Simulation summary

compound; space group; method; result
tetragonal Ni2CaGeSi; I4mm, No. 107; DFT (r2SCAN); "field gradient Vzz (Ca) -0.67 ×10²¹ V/m²; field gradient's asymmetry (Ca) 0.00; quadrupole coupling size (Ca) 0.665 MHz; highest NQR line (Ca) 0.143 MHz; field gradient Vzz (Ni) 0.19 ×10²¹ V/m²; field gradient's asymmetry (Ni) 0.60"
Ag6HgF8; R-3; DFT (r2SCAN); distance to the next valence band 0.00 eV
NiTcBr6; P-31m; r2SCAN+U+rVV10; "energy above hull 19 meV/atom; density 4.74 g/cm³"
monoclinic SnAu6Ag2; C2/m, No. 12; DFT (r2SCAN); "colour CIELAB (L*) 89; colour CIELAB (a*) -1; colour CIELAB (b*) 13; colour CIELAB (C*) 13"